Computed values

Formula & Space group & Functional & μ_0M_s [T] \\
\hline
Np$_{2}$YCs$_{3}$Se$_{6}$ & C2/m & r²SCAN+rVV10 & 0.23 \\
MoVCaO$_{6}$ & Cc & r²SCAN+U & 0.10 \\